First-principles data

Li2Sb(AsF6)F6 in #148 | r2SCAN+rVV10 | cell volume (hexagonal axes, 48 atoms) 553.9 Å³ | volume per atom 11.54 Å³
SnOS in #129 | PBE+D3(BJ) | unit cell volume (Z = 2) 93.38 Å³
Zr2TiPtSi4 in Pm | PET-MAD-S 1.6 (machine-learned potential) | volume of the conventional unit cell 134.4 Å³ | number of formula units Z 1
Cu7Tl in Fm-3m | GFN1-xTB (tight binding) | unit cell volume (32 atoms) 501.8 Å³